DFT results

Within RPBE, CdZnS2 (space group P-4m2) (-1.2% biaxial strain in the (001) plane) is found to have a wavenumber of the lowest-lying optical phonon at the Brillouin zone centre (negative if imaginary) of 68.36 1/cm.
AlB2-type yttrium diboride (+2% uniaxial deformation along [112̄0], cell otherwise fixed) was studied in DFT (r2SCAN), where its wavenumber of the lowest-lying optical phonon at the Brillouin zone centre (negative if imaginary) equals 346.1 1/cm, its electron-phonon coupling strength λ equals 0.426 and its mean free path le of conduction electrons at 300 K equals 9.135 nm.
Within MACE-MPA-0 (machine-learned potential), RuNbO₄ (space group Cmmm, No. 65) is found to have a wavenumber of the lowest-lying optical phonon at the Brillouin zone centre (negative if imaginary) of -98.79 1/cm.
ZrSi₅C₃Ge₃ (space group P3m1, No. 156) was studied in PET-OMat-S (machine-learned potential), where its wavenumber of the lowest-lying optical phonon at the Brillouin zone centre (negative if imaginary) equals -60.35 1/cm.
WVC (space group I4̄m2, No. 119) was studied in PET-OMAD-S (machine-learned potential), where its wavenumber of the lowest-lying optical phonon at the Brillouin zone centre (negative if imaginary) equals 114.4 1/cm.
TiWRhCu (space group P4mm, No. 99) was studied in PET-OMAD-S (machine-learned potential), where its wavenumber of the lowest-lying optical phonon at the Brillouin zone centre (negative if imaginary) equals 160.2 1/cm.
rock-salt TiN (space group Fm-3m) (-1.2% uniaxial strain along [110]) was studied in DFT-PBE, where its wavenumber of the lowest-lying optical phonon at the Brillouin zone centre (negative if imaginary) equals 501.4 1/cm.
Within PET-OMAD-S (machine-learned potential), WMoC (space group I4̄m2, No. 119) is found to have a wavenumber of the lowest-lying optical phonon at the Brillouin zone centre (negative if imaginary) of 108.8 1/cm.